Computed values

- orthorhombic Mn₂Pd₂Ti (Immm): r2SCAN shear modulus 40 GPa, Young's modulus of elasticity 109 GPa
- Mg2IrBi (P4/mmm): r2SCAN shear modulus 15.2 GPa, Young's modulus of elasticity 42.4 GPa, Poisson ratio 0.39, mass density 9.08 g/cc, bulk modulus (K) 56.8 GPa, universal anisotropy 18
- orthorhombic Al₂B₂Co₃ (Cmmm): r2SCAN shear modulus 124 GPa, Young's modulus of elasticity 310 GPa
- orthorhombic FeHf₃Sc₃Te₂ (Amm2): r2SCAN shear modulus 51.0 GPa, Young's modulus of elasticity 129 GPa, Poisson ratio 0.27, mass density 8.52 g/cc, bulk modulus (K) 90.2 GPa, universal anisotropy 0.45
- rhombohedral N₁₆Sc₇Ta₈ (R3̄m): r2SCAN shear modulus 204 GPa, Young's modulus of elasticity 497 GPa
- tetragonal BaPSn (P4/nmm): r2SCAN+rVV10 shear modulus 16.2 GPa, Young's modulus of elasticity 42.9 GPa, Poisson ratio 0.32, mass density 4.94 g/cc, bulk modulus (K) 40.0 GPa, universal anisotropy 6.2
- cubic ReTaTe (F4̄3m): r2SCAN shear modulus 70 GPa, Young's modulus of elasticity 187 GPa
- monoclinic Ba₃Ca₂N₆Si₂ (C2/c): r2SCAN shear modulus 36 GPa, Young's modulus of elasticity 93 GPa
- tetragonal Au₅SiZn (P4/mmm): r2SCAN shear modulus 30 GPa, Young's modulus of elasticity 84 GPa
- trigonal Ga₂MgPd₂Ti (P3̄m1): r2SCAN shear modulus 39.2 GPa, Young's modulus of elasticity 105 GPa, Poisson ratio 0.33, mass density 7.38 g/cc, bulk modulus (K) 95.3 GPa, universal anisotropy 1.3
- tetragonal Ca₂NSbSr (P4/mmm): r2SCAN shear modulus 48.6 GPa, Young's modulus of elasticity 114 GPa, Poisson ratio 0.17, mass density 4.11 g/cc, bulk modulus (K) 57.7 GPa, universal anisotropy 0.09
- IrTeSe2 (P1): r2SCAN shear modulus 28.5 GPa, Young's modulus of elasticity 72.9 GPa, Poisson ratio 0.28, mass density 8.13 g/cc, bulk modulus (K) 50.1 GPa, universal anisotropy 1.5
- tetragonal Ca₄In₂N (I4₁/amd): r2SCAN shear modulus 37 GPa, Young's modulus of elasticity 88 GPa
- monoclinic Ca₂CuO₆Ta (P2₁/m): r2SCAN shear modulus 64.3 GPa, Young's modulus of elasticity 164 GPa, Poisson ratio 0.28, mass density 5.88 g/cc, bulk modulus (K) 107 GPa, universal anisotropy 2.0
- Sc3Co2Si3 (Cmcm): r2SCAN shear modulus 86 GPa, Young's modulus of elasticity 211 GPa
- hexagonal MnNi₂Te₃ (P6₃/mmc): r2SCAN+rVV10 shear modulus 31 GPa, Young's modulus of elasticity 80 GPa